We ran PET-OMAD-S (machine-learned potential) on AgBiTe2 [R3m] and found that its volume of the unit cell (hexagonal axes) is 436.3 Å³, its number of formula units Z is 3 and its volume per atom is 36.36 Å³.

When NiAs-type TiAs [P63/mmc] is calculated with r²SCAN+rVV10, the volume of the unit cell is 69.84 Å³ and the number of formula units Z is 2.

We ran optPBE-vdW on Zr4Sc2C3 [C2/m] and found that its volume of the unit cell is 313.2 Å³ and its number of formula units Z is 2.

We ran DFT (PBEsol) on HgIn2Se4 [C2] and found that its volume of the unit cell (14 atoms) is 395.8 Å³.

When HoScB4 [P6/mmm] is calculated with DFT (r2SCAN), the volume of the unit cell is 65.64 Å³ and the number of atoms in the cell is 6.

When TaNb2C3 [Immm] is calculated with DFT (PBEsol), the volume of the unit cell (Z = 2) is 132.3 Å³.

When Mg4Rh3Cu [I4/mmm] is calculated with DFT (PBEsol), the volume of the unit cell is 234.4 Å³ and the number of atoms in the cell is 16.

We ran DFT (PBEsol) on K4Ag3AuZr2S8 [C2] and found that its volume of the unit cell is 910.6 Å³, its number of formula units Z is 2 and its volume per atom is 25.29 Å³.